crystal & space group & functional & remark & result \\
\hline
Nb$_2$Ti$_2$C$_3$ & R3m & PBEsol & - & volume of the unit cell (hexagonal axes) 246.5 Å³; number of formula units Z 3 \\
In$_2$Ga$_3$Sb$_3$As$_2$ & R3m & AM05 & - & unit cell volume (hexagonal axes) 860.6 Å³; number of formula units Z 3; volume per atom 28.69 Å³ \\
InNbO4 & P2/c & HSE06+D3 & - & unit cell volume 141.4 Å³; number of formula units Z 2 \\
Sc2Al3B3N8 & Pm & PBEsol & - & unit cell volume (Z = 1) 150.8 Å³; volume per atom 9.425 Å³ \\
Sc2ZrO4S & P63/mmc & PBE & - & cell volume (Z = 2) 204.8 Å³; volume per atom 12.80 Å³ \\
Co$_2$Pt$_2$Ni$_3$ & C2/m & HSE06 & doubtful: it relaxed to a cell whose proportions differ from the given one's by over 8% & cell volume 181.6 Å³; number of formula units Z 2; volume per atom 12.97 Å³ \\
Cs$_4$AuBr$_2$Cl & P2/m & r²SCAN+rVV10 & - & cell volume V 361.8 Å³; number of atoms in the cell 8 \\
TaSbO3 & C2/m & r²SCAN+D4 & - & volume of the unit cell 344.0 Å³; number of formula units Z 4; volume per atom 17.20 Å³ \\